DFT results

* GaTlSe$_3$ in P2$_1$/c: r²SCAN+rVV10 net moment per formula unit 0.00 μB
* Au$_2$Hf in I4/mmm: r2SCAN (remark: the magnetic order is undecided) magnetic moment per formula unit 0.17 μB
* Al$_8$Mn$_4$La in I4/mmm: PBE net magnetic moment 0.00 μB/formula unit
* MnSiO$_3$ in Pmma: HSE06 (remark: not the ground state) M$_{tot}$ per f.u. 5.0 μB
* Tl$_2$S in P$\bar{3}$m1: r²SCAN+rVV10 net magnetic moment 0.00 μB per formula unit
* Ga$_2$ZnTi in P4/mmm: r2SCAN total magnetic moment 0.00 μB/formula unit
* BiCa$_2$SrN in P4/mmm: r2SCAN net moment per formula unit 0.00 μB
* Mg$_2$Ba$_6$Li$_4$NF$_{17}$ in Cmmm: r2SCAN net moment per formula unit 0.00 μB
* (SCl2)(POCl3) in C2/m: r²SCAN+D4 total magnetic moment 0.00 μB per formula unit
* CrBa$_2$AsO$_6$ in Fm$\bar{3}$m: r2SCAN total magnetic moment per formula unit 0.00 μB
* FeOBr in P3m1: r²SCAN+U+rVV10 total magnetic moment 0.00 μB per formula unit
* AlCsGeSi$_4$ in I$\bar{4}$m2: r2SCAN net moment 0.00 μB/formula unit